DFT results

## BaPd$_3$Zn$_9$ [C2/m]
r²SCAN results
average QTAIM atomic volume of Ba: 23.9 Å^3
average QTAIM atomic volume of Pd: 18.8 Å^3
average QTAIM atomic volume of Zn: 15.3 Å^3

## CaCuScSeS$_2$ [Cmcm]
r²SCAN results
average QTAIM atomic volume of Ca: 13.8 Å^3
average QTAIM atomic volume of Cu: 12.8 Å^3
average QTAIM atomic volume of Sc: 10.4 Å^3
average QTAIM atomic volume of Se: 28.5 Å^3
average QTAIM atomic volume of S: 27.8 Å^3

## Sc$_2$PtSn [P2$_1$/m]
r²SCAN results
average QTAIM atomic volume of Sc: 11.6 Å^3
average QTAIM atomic volume of Pt: 29.9 Å^3
average QTAIM atomic volume of Sn: 30.0 Å^3

## Pt$_2$Au [I4/mmm]
r²SCAN results
average QTAIM atomic volume of Pt: 15.9 Å^3
average QTAIM atomic volume of Au: 16.1 Å^3

## CaMg$_2$Au$_2$ [I4/mmm]
r²SCAN results
average QTAIM atomic volume of Ca: 15.2 Å^3
average QTAIM atomic volume of Mg: 7.2 Å^3
average QTAIM atomic volume of Au: 40.8 Å^3

## Sc$_3$TaMn$_8$ [P1]
r²SCAN results
average QTAIM atomic volume of Sc: 11.5 Å^3
average QTAIM atomic volume of Ta: 20.0 Å^3
average QTAIM atomic volume of Mn: 17.0 Å^3

## Ba$_3$Sc$_2$S$_6$ [I4/mmm]
r2SCAN+rVV10 results
average QTAIM atomic volume of Ba: 27.2 Å^3
average QTAIM atomic volume of Sc: 10.9 Å^3
average QTAIM atomic volume of S: 33.0 Å^3

## LaCrFe$_{11}$ [Imm2]
r²SCAN results
average QTAIM atomic volume of La: 19.6 Å^3
average QTAIM atomic volume of Cr: 12.3 Å^3
average QTAIM atomic volume of Fe: 13.4 Å^3